DFT results

## Ag4Sn in I4/m, tetragonal
PET-MAD-S 1.6 (machine-learned potential) results
volume of the unit cell (10 atoms): 186.9 Å³

## ordered In0.5Al0.5As0.5Sb0.5 in P3m1, trigonal
rSCAN results
cell volume: 115.7 Å³
number of atoms in the cell: 4
volume per atom: 28.93 Å³

## russellite Bi2WO6
DFT-r2SCAN results
unit-cell volume: 501.5 Å³
number of atoms in the cell: 36
volume per atom: 13.93 Å³

## C8H12Se4 in P-1, triclinic
rVV10 results
unit cell volume (24 atoms): 286.9 Å³

## Ga2Al4O9 in P3c1, trigonal
DFT-r2SCAN results
unit cell volume (30 atoms): 266.1 Å³
volume per atom: 8.870 Å³

## Zr5GaGe2 in I4/mcm
DFT-r2SCAN results
volume of the unit cell (Z = 4): 632.1 Å³

## CsTaVS5 in P-1, triclinic
r2SCAN+rVV10 results
volume of the unit cell (16 atoms): 410.7 Å³

## YScTa2Ir4Sb2P2 in Pm
DFT-PBEsol results
conventional cell volume: 229.1 Å³
number of formula units Z: 1

## Pt2AgAu in R-3m, rhombohedral
r2SCAN+rVV10 results
volume of the conventional unit cell (hexagonal axes): 191.3 Å³
number of atoms in the cell: 12

## MgCa4O5 in I4/m, tetragonal
SevenNet-l3i5 (machine-learned potential) results
unit cell volume: 266.5 Å³
number of formula units Z: 2

## Ba4Sr3Ca2 in C2/m, monoclinic
r2SCAN+SOC results
unit cell volume: 1014 Å³
number of atoms in the cell: 18

## YVO3 in Pnma, orthorhombic
HSEsol results
unit-cell volume (Z = 4): 218.0 Å³

## PrIO5 in C2/c, monoclinic
DFT-r2SCAN results
volume of the unit cell: 418.0 Å³
number of atoms in the cell: 28

## Mg2PdAu5 in Pbam
DFT-r2SCAN results
unit cell volume (16 atoms): 269.0 Å³

## ZrRh4Zn2Ga in P4/mmm, tetragonal
DFT-r2SCAN results
volume of the unit cell: 114.5 Å³
number of formula units Z: 1

## In4GaAlAs6 in Cm, monoclinic
PET-OMAD-S (machine-learned potential) results
conventional cell volume: 632.2 Å³
number of atoms in the cell: 24